DFT results

formula; space group; method; result
LuTlSe2; R-3m; PBEsol; "lowest zone-center optical phonon frequency (negative if imaginary) 43.48 cm^-1; direction-averaged CLTE at 300 K 17.27 ×10⁻⁶ K⁻¹; linear thermal expansion coefficient perpendicular to the c axis at 300 K 13.25 ×10⁻⁶ K⁻¹; CTE ∥ c at 300 K 25.32 ×10⁻⁶ K⁻¹; thermodynamic Grüneisen parameter γth at 300 K 1.599; heat capacity Cp at 300 K 99.88 J/(mol K)"
trigonal Ag2Se2Sr; P-3m1; PET-OMAD-S (machine-learned potential); "lowest zone-center optical phonon frequency (negative if imaginary) 49.76 cm^-1; direction-averaged CLTE at 300 K 22.74 ×10⁻⁶ K⁻¹; linear thermal expansion coefficient perpendicular to the c axis at 300 K 20.61 ×10⁻⁶ K⁻¹; CTE ∥ c at 300 K 26.99 ×10⁻⁶ K⁻¹; thermodynamic Grüneisen parameter γth at 300 K 2.121; heat capacity Cp at 300 K 127.15 J/(mol K)"
orthorhombic Cu2Si; Immm; PET-OMAD-S (machine-learned potential); "lowest zone-center optical phonon frequency (negative if imaginary) 134.3 cm^-1; direction-averaged CLTE at 300 K 12.39 ×10⁻⁶ K⁻¹; thermodynamic Grüneisen parameter γth at 300 K 1.633; heat capacity Cp at 300 K 71.10 J/(mol K); standard entropy at 298.15 K 95.13 J/(mol K)"
hexagonal AgPd; P-6m2; PET-OMAD-S (machine-learned potential); "lowest zone-center optical phonon frequency (negative if imaginary) 84.32 cm^-1; direction-averaged CLTE at 300 K 16.01 ×10⁻⁶ K⁻¹; linear thermal expansion coefficient perpendicular to the c axis at 300 K 15.07 ×10⁻⁶ K⁻¹; CTE ∥ c at 300 K 17.90 ×10⁻⁶ K⁻¹; thermodynamic Grüneisen parameter γth at 300 K 2.809; heat capacity Cp at 300 K 50.02 J/(mol K)"